Computed values

We ran WC on rutile WO$_2$ (remark: doubtful) and found that its DOS within ~0.2 eV of E$_F$ is 0.277 states/eV per atom.

When MnCo$_3$B (Pm$\bar{3}$m, No. 221) is calculated with r²SCAN, the maximum on-site magnetic moment is 3.86 Bohr magnetons, the magnetization is 1.48 T, the magnitude of the spin polarisation P at the Fermi energy is 8 % and the FM stabilisation energy against the most favourable competing order is 77 meV per magnetic atom.

When La$_2$Ru$_2$Cl (P$\bar{6}$m2, No. 187) is calculated with r2SCAN+rVV10 (remark: the magnetic order is undecided), the magnetic moment per atom is 0.26 μ_B/atom.

We ran r²SCAN on Mn$_6$Fe$_3$Se$_{10}$ (P2, No. 3) and found that its maximum on-site magnetic moment is 4.17 Bohr magnetons and its magnetization is 0.10 T.

When RaCd$_2$As$_2$ (P6$_3$/mmc, No. 194) is calculated with HSE06, the formation energy from the elements is -0.68 eV atom⁻¹.

We ran r²SCAN on YWO$_4$Cl (C2/m, No. 12) and found that its volumetric mass density is 5.06 g/cm^3, its E$_{compound}$ − E$_{competing}$ phases is -31 meV/atom and its cohesive energy (E$_{coh}$) is 6.35 eV atom⁻¹.

When Nb$_2$Co$_3$Ni (P6$_3$/mmc, No. 194) is calculated with r²SCAN, the formation energy from the elements is -0.11 eV atom⁻¹.

When PbAs (Fm$\bar{3}$m, No. 225) is calculated with r²SCAN, the magnetic moment per atom is 0.00 μ_B/atom.